DFT results

formula; symmetry; system; functional; result
Ca2MgAg4Al3; P-4m2; Ti substituting for Ca, 12.5% Ti; PBEsol+DMFT; "largest screened d-shell local moment in the paramagnetic phase 0.418 μB; maximum instantaneous local moment of a d shell 1.737 μB"
W2CoPt; I4/mmm; (100) surface, 3.8 Å film; PBEsol+DMFT; "largest screened d-shell local moment in the paramagnetic phase 0.441 μB; maximum instantaneous local moment of a d shell 1.529 μB; QP mass enhancement 1.306"
Ta₃VC₂P₂; P-3m1; -; PBEsol+DMFT; "largest screened d-shell local moment in the paramagnetic phase 0.173 μB; maximum instantaneous local moment of a d shell 1.796 μB; QP mass enhancement 1.102"
iron monoaluminide; Imma; ε_biax = +2% in the (001) plane; PBEsol+DMFT; "largest screened d-shell local moment in the paramagnetic phase 1.319 μB; maximum instantaneous local moment of a d shell 2.073 μB; QP mass enhancement 3.495"
MgFeIr₂; P4/mmm; -; PBEsol+DMFT; "largest screened d-shell local moment in the paramagnetic phase 1.339 μB; maximum instantaneous local moment of a d shell 2.164 μB"
BiVSe₄; C2/m; lattice fixed to that of BiTaSe₄; PBEsol+DMFT; "largest screened d-shell local moment in the paramagnetic phase 0.706 μB; maximum instantaneous local moment of a d shell 1.918 μB; QP mass enhancement 1.291"
Ta2V2CN; P3m1; -; PBEsol+DMFT; "largest screened d-shell local moment in the paramagnetic phase 0.187 μB; maximum instantaneous local moment of a d shell 1.854 μB; QP mass enhancement 1.215"
zircon-type praseodymium chromate(V); -; (110) slab, 5.1 Å thin film; PBEsol+DMFT; "largest screened d-shell local moment in the paramagnetic phase 0.960 μB; maximum instantaneous local moment of a d shell 1.781 μB; QP mass enhancement 2.924"
CrAu₂; Fmmm; -; PBEsol+DMFT; "largest screened d-shell local moment in the paramagnetic phase 4.381 μB; maximum instantaneous local moment of a d shell 4.458 μB"
WNb₂O₆; C222; -; PBEsol+DMFT; "largest screened d-shell local moment in the paramagnetic phase 0.296 μB; maximum instantaneous local moment of a d shell 1.468 μB; QP mass enhancement 1.224"
TaMnIrRh; Pmmm; -; PBEsol+DMFT; "largest screened d-shell local moment in the paramagnetic phase 2.327 μB; maximum instantaneous local moment of a d shell 2.863 μB"
ordered Ta₀.₅Nb₀.₅; Fd-3m; -; PBEsol+DMFT; "largest screened d-shell local moment in the paramagnetic phase 0.133 μB; maximum instantaneous local moment of a d shell 1.736 μB; QP mass enhancement 1.058"